Simulation summary

r2SCAN meta-GGA predicts that Sn4Ag3PtSr2 (space group #115) has a spectral position of the reflectivity minimum of 520 nm and a R_min at the reflectivity dip of 38 %.

r2SCAN meta-GGA gives AgIr2Mg3Y3 (space group #189) a spectral position of the reflectivity minimum of 610 nm and a R_min at the reflectivity dip of 56 %.

r2SCAN meta-GGA gives Rh2HfY (space group #123) a spectral position of the reflectivity minimum of 440 nm and a R_min at the reflectivity dip of 34 %.